MACE-MPA-0 (machine-learned potential) run on monoclinic MgSn2Se3 (space group C2/c) finished: B_0 = 47 GPa
DFT (r2SCAN) run on rhombohedral LaIrAs2 (space group R-3m) finished: B_0 = 123 GPa
PET-OMAD-S (machine-learned potential) run on tetragonal Rh5Cd (space group P4/mmm) finished: B_0 = 236 GPa
SevenNet-l3i5+D3(BJ) (machine-learned potential) run on triclinic YSeO3F (space group P-1) finished: B_0 = 44 GPa
DFT (r2SCAN) run on Cs2RbScF6 (space group Fm-3m) finished: B_0 = 36 GPa
DFT (r2SCAN) run on rhombohedral Zr8O2N3 (space group R-3m) finished: B_0 = 179 GPa
r2SCAN+rVV10 run on BaBi2F12 (space group P1) finished: B_0 = 22 GPa
r2SCAN+rVV10 run on orthorhombic Ac3Mg2Zn9 (space group Immm) finished: B_0 = 60 GPa